BiGaTe2 (#160); r²SCAN+rVV10; unit cell volume (hexagonal axes, 12 atoms) 391.9 Å³
alpha-arsenic(III) telluride (#12); PBE0; unit cell volume 609.2 Å³; number of formula units Z 4; volume per atom 30.46 Å³
HfAl3B8 (#191); DFT-PBEsol; unit cell volume (12 atoms) 105.5 Å³; volume per atom 8.791 Å³
quadruple perovskite YCu3V4O12; DFT-r2SCAN; unit cell volume (Z = 2) 387.2 Å³
ScNi4Al (#65); BEEF-vdW; unit cell volume 162.6 Å³; number of atoms in the cell 12; volume per atom 13.55 Å³
chalcopyrite silver indium disulfide; DFT-PBEsol; unit cell volume 381.9 Å³; number of atoms in the cell 16; volume per atom 23.87 Å³
LiPt2Cu (#194); DFT-r2SCAN; unit cell volume 109.3 Å³; number of atoms in the cell 8
Mn5Fe5Si6 (#38); DFT-r2SCAN; unit cell volume 384.6 Å³; number of atoms in the cell 32; volume per atom 12.02 Å³
Mg4As2Se (#166); r²SCAN+rVV10; unit cell volume (hexagonal axes, 21 atoms) 439.7 Å³; volume per atom 20.94 Å³
ZrHfSnSe6 (#156); DFT (LDA); unit cell volume 214.5 Å³; number of formula units Z 1
Cu5Ge (C2/m); DFT-PBEsol; unit cell volume (Z = 2) 142.7 Å³; volume per atom 11.89 Å³
ZrCuSi2 (#129); DFT-PBEsol; unit cell volume 121.1 Å³; number of formula units Z 2